Calculated properties

[DFT (PBE)] AlB2-type MgB2 (P6/mmm): unit cell volume = 28.79 Å³, number of atoms in the cell = 3
[PET-OMat-S (machine-learned potential)] Ti8Mn3Ag (P4/mmm): unit cell volume = 183.7 Å³, number of atoms in the cell = 12, volume per atom = 15.31 Å³
[rVV10] SnHf2S4Se2 (Cm): unit cell volume = 438.3 Å³, number of formula units Z = 2, volume per atom = 24.35 Å³
[DFT (PBEsol)] Rh2Pt7 (Fmmm): unit cell volume (Z = 4) = 529.0 Å³, volume per atom = 14.70 Å³
[MACE-MPA-0 (machine-learned potential)] AlAuV4Ge2 (P-6m2): unit cell volume (8 atoms) = 120.5 Å³
[DFT (PBEsol)] InAgSTe (I212121): unit cell volume (16 atoms) = 448.6 Å³
[r2SCAN+rVV10] Rb12GaGe4NbS18 (Cm): unit cell volume (72 atoms) = 2182 Å³
[r2SCAN meta-GGA] Cu3LiNa2Ge6 (R32): unit cell volume (hexagonal axes) = 763.6 Å³, number of atoms in the cell = 36
[DFT (PBEsol)] CuSbS3 (C2/m): unit cell volume (Z = 4) = 470.5 Å³, volume per atom = 23.53 Å³
[DFT (PBEsol)] Ga2InSb2As (Imm2) (remark: doubtful): unit cell volume (12 atoms) = 340.8 Å³
[r2SCAN meta-GGA] Rh2SbTe6 (R-3): unit cell volume (hexagonal axes) = 729.5 Å³, number of atoms in the cell = 27, volume per atom = 27.02 Å³
[r2SCAN meta-GGA] Al2RhV2 (I4/mmm): unit cell volume (10 atoms) = 137.0 Å³, volume per atom = 13.70 Å³
[SCAN] AlCu2Y (R-3m): unit cell volume (hexagonal axes, 12 atoms) = 208.1 Å³
[r2SCAN+rVV10] AgLiCsCl3 (Cmcm): unit cell volume = 621.4 Å³, number of atoms in the cell = 24
[r2SCAN+U] Cu2FeRh3O7 (R3m): unit cell volume (hexagonal axes, Z = 3) = 447.7 Å³, volume per atom = 11.48 Å³
[HSE06 hybrid DFT] Pt7Sc (Fm-3m): unit cell volume = 494.0 Å³, number of atoms in the cell = 32, volume per atom = 15.44 Å³
[MACE-MPA-0 (machine-learned potential)] AlCo4W (P-3m1): unit cell volume (Z = 2) = 142.8 Å³
[r2SCAN meta-GGA] CdCs2Cl3I (I4mm): unit cell volume = 521.2 Å³, number of atoms in the cell = 14
[DFT-LDA] CuAs2Se (P3m1): unit cell volume (4 atoms) = 79.74 Å³
[DFT (PBE)] Al2CTe (R3m): unit cell volume (hexagonal axes, 12 atoms) = 235.7 Å³, volume per atom = 19.64 Å³
[SCAN] Al5As3O3 (Pmm2): unit cell volume = 209.9 Å³, number of formula units Z = 1
[revTPSS] Bi2Ca (Cmcm): unit cell volume (Z = 4) = 364.2 Å³
[r2SCAN meta-GGA] Al2AuCr (R3m): unit cell volume (hexagonal axes) = 1194 Å³, number of atoms in the cell = 72
[r2SCAN+rVV10] TlPbSe2 (C2/m): unit cell volume = 940.8 Å³, number of atoms in the cell = 32
[r2SCAN+rVV10] Li4MnO4F (I-4): unit cell volume = 202.0 Å³, number of formula units Z = 2
[r2SCAN0] GaMgLiF6 (P42nm): unit cell volume (Z = 2) = 185.2 Å³, volume per atom = 10.29 Å³
[DFT (PBEsol)] Ti2Ta3Nb3C4 (P3m1): unit cell volume = 161.4 Å³, number of formula units Z = 1
[r2SCAN meta-GGA] AlZrRu2 (P4/mmm): unit cell volume = 61.12 Å³, number of formula units Z = 1, volume per atom = 15.28 Å³
[WC] Ga3P2As (I-4m2): unit cell volume (Z = 2) = 251.8 Å³, volume per atom = 20.98 Å³
[r2SCAN meta-GGA] Pb2KRbO3 (R32): unit cell volume (hexagonal axes, Z = 3) = 495.8 Å³
[DFT (PBEsol)] Ga4BAs2Sb3 (R3m): unit cell volume (hexagonal axes) = 739.8 Å³, number of atoms in the cell = 30
[WC] Ba4AsTe2Br (I4/mmm): unit cell volume (16 atoms) = 638.4 Å³, volume per atom = 39.90 Å³